DFT results

Sc5Ag4Al (P4/mmm) was studied in TM (remark: doubtful: it includes the strain energy of another functional's geometry), where its enthalpy of formation equals -0.27 eV per atom. LaPtAlN (P4/nmm) was studied in r2SCAN, where its density of states at the Fermi energy equals 0.32 per eV per atom. Within r2SCAN with HSE06 band edges, O on S's site in LaGaOS2 (Pbcm) (site 4d at 0.34 0.51 0.25) is found to have a trap level E_t − E_v (0/2-) of 2.62 eV and a trap depth E_c − E_t (0/2-) of 0.42 eV. MgSc2Ru (P4/mmm, tetragonal) was studied in SCAN, where its DOS within ~0.2 eV of E_F equals 0.481 states/eV per atom and its mean Fermi velocity ⟨v_F⟩ equals 3.839 10⁵ m/s. Sn on Bi's site in Bi2SiO5 (Cmc21) was studied in HSE06 (remark: further charges may be stable), where its trap level E_t − E_v (1+/1-) equals 2.25 eV and its trap depth E_c − E_t (1+/1-) equals 1.77 eV. Within r2SCAN, CsCdGaP2 (C2/m) is found to have an electron band mass of 0.19 m_0. Si_Sb in LaSbO4 (P21/c, monoclinic) was studied in HSE06 (remark: further charges may be stable), where its trap level E_t − E_v (1+/1-) equals 1.67 eV and its trap depth E_c − E_t (1+/1-) equals 3.29 eV. Within SevenNet-l3i5 (machine-learned potential), Ba2CaPbTe4 (P2/m, monoclinic) is found to have a lowest optical phonon frequency at Γ (imaginary shown as negative) of 33.50 cm^-1. Ba4B11O20F (Cmc21, orthorhombic) (based on the r2SCAN crystal structure) was studied in r2SCANh, where its calculated minimum direct band gap equals 6.44 eV. Within HSE06, Cs6Tl2YTe4F23 (C2/m, monoclinic) is found to have a calculated minimum direct band gap of 3.81 eV. Within r2SCAN+rVV10 and r2SCAN, Cu3TaTe3Se (R3m, rhombohedral) is found to have a Froehlich coupling parameter of the electron polaron of 0.110, a conduction-band polaron binding energy of 2.3 meV, an e⁻ polaron eff. mass of 0.99 m_0, a Fröhlich coupling constant α for holes of 0.069, a hole polaron binding energy of 1.5 meV and a hole polaron effective mass of 0.40 m_0. Within r2SCAN, the (401) surface of NbMo6N4 (C2/m) is found to have a WF of 3.54 eV. Within r2SCAN+rVV10 with HSE06 band edges, Fm-3m NaF(100) on P21 HfZrO4(001) [ferroelectric hafnia (100)] is found to have a valence band offset of the film with respect to the substrate of -2.44 eV and a conduction band offset of the film with respect to the substrate of 0.68 eV. YNi4Ga8 (I4/mmm, tetragonal) was studied in r2SCAN, where its Drude plasma energy ħΩ_p equals 4.45 eV, its v_F,rms equals 5.80 ×10⁵ m/s, its electrical resistivity times electron MFP equals 15.9 ×10⁻¹⁶ Ω m², its minimum plasma frequency equals 4.18 eV, its ħω_p (max) equals 4.57 eV and its ρλ product along the best axis equals 15.5 ×10⁻¹⁶ Ω m². Within HSE06, Al_Ga–V_Ga in InGaZnO4 (P2/m, monoclinic) (atomically ordered alloy) (remark: the host may rearrange around Al_Ga–v_Ga(0); Al_Ga–v_Ga can rearrange into a lower defect; the host may rearrange around v_Ga(0); v_Ga can rearrange into a lower defect) is found to have a binding energy E_b (Fermi energy at the valence band edge, positive = bound) of 0.04 eV, a binding energy E_b (Fermi energy at mid-gap, positive = bound) of 0.04 eV and a binding energy E_b (neutral pair from neutral constituents, positive = bound) of 0.04 eV. Pa-3 PtP2(110) on I-42d CuInSe2(110) was studied in r2SCAN+rVV10, where its work of separation (WoS) equals 1.45 J m-2, its minimum atom–atom distance between film and substrate equals 2.27 Å and its interfacial dipole shift equals 0.200 eV. V_Se^× in La4PtSe3 (Cmmm, orthorhombic) (Se-rich) was studied in r2SCAN+rVV10, where its formation enthalpy equals 5.18 eV. ZnIn (P63/mmc) was studied in r2SCAN+rVV10, where its bulk modulus equals 60 GPa. Within r2SCAN, Cu(O2)F (Pmn21) is found to have a b-axis hole mass m_h,b of 2.0 m_0, a m*_h,a of 2.2 m_0 and a hole effective mass along the c axis of 8.6 m_0. Electrons in K3Ag3As2 (R-3m) was studied in r2SCAN + SOC, where its thermoelectric power (TEP) at 900 K with doping of 1e+18 per cubic centimetre equals -591 uV/K, its thermoelectric power (TEP) at 900 K with doping of 1e+19 per cubic centimetre equals -397 uV/K, its thermoelectric power (TEP) at 900 K with doping of 1e+20 per cubic centimetre equals -225 uV/K and its thermoelectric power (TEP) at 900 K with doping of 1e+21 per cubic centimetre equals -98 uV/K. Within HSE06, NaGaSe2 (I-42d, tetragonal) is found to have a calculated energy gap of 2.81 eV. Fe3NiRh12 (P4/mmm, tetragonal) was studied in r2SCAN, where its mean Bader charge on iron atoms equals 0.79 e, its mean Bader charge on nickel atoms equals 0.28 e and its mean Bader charge on rhodium atoms equals -0.22 e. AgZn2Cl5 (Cmcm, orthorhombic) was studied in r2SCAN + SOC, where its spin-splitting energy ΔE (VB) equals 0.00 meV, its valence-band linear Rashba/Dresselhaus spin-splitting coefficient equals 0.00 eV Å, its magnitude of the conduction-band spin splitting equals 0.00 meV and its CB spin-splitting coefficient α equals 0.00 eV Å. Er (P63/mmc) was studied in vdW-DF2, where its c33 equals 86.7 GPa, its c44 equals 26.4 GPa and its c66 equals 27.2 GPa. Experimentally, Er (P63/mmc) has a C33 of 84.7 GPa (hexagonal, single crystal, 298 K) and a C44 of 28.1 GPa (hcp, single crystal, 298 K). Au (P-3, trigonal) was studied in r2SCAN, where its calculated energy gap equals 0.00 eV. Experiment gives Au (Fm-3m) a band gap of 0 eV (a metal, no gap). B5C3N4 (R-3m, rhombohedral) was studied in r2SCAN, where its volume per atom equals 9.6 Å^3/atom. Ba6BiPo2I3 (C2/m, monoclinic) was studied in r2SCAN+rVV10, where its V_zz at the Bi nucleus equals 7.41 ×10²¹ V/m², its Bi quadrupolar asymmetry parameter η_Q equals 0.05, its absolute value of the nuclear quadrupole coupling constant of bismuth equals 75.6 MHz, its highest nuclear quadrupole resonance frequency of bismuth equals 12.6 MHz, its V_zz at the Po nucleus equals 8.07 ×10²¹ V/m² and its Po quadrupolar asymmetry parameter η_Q equals 0.02. Rb2CaMgSb2 (P-4m2, tetragonal) was studied in r2SCAN+rVV10, where its volume per atom equals 36.7 Å^3/atom. CaBeOsO5 (C2/c, monoclinic) was studied in r2SCAN, where its total DOS at the Fermi energy calculated with SOC equals 0.22 per eV per atom and its cohesive energy including spin-orbit coupling equals 5.62 eV per atom. the TaNbC (20-1) surface (C2/m, monoclinic) (Nb-terminated, with C beneath) was studied in r2SCAN, where its average surface stress (f_xx + f_yy)/2 (positive in tension) equals 2.8 N/m. Within r2SCAN, AlTa3N4 (Pm-3m, cubic) is found to have a calculated energy gap of 0.00 eV. Mg2In2Bi (P-1, triclinic) was studied in r2SCAN+rVV10, where its interband part of Im ε(ω) at a photon energy of 0.5 eV equals 71, its interband part of Im ε(ω) at a photon energy of 0.75 eV equals 68, its interband part of Im ε(ω) at a photon energy of 1 eV equals 63, its interband part of Im ε(ω) at a photon energy of 1.25 eV equals 48, its interband part of Im ε(ω) at a photon energy of 1.5 eV equals 42 and its interband part of Im ε(ω) at a photon energy of 2 eV equals 27.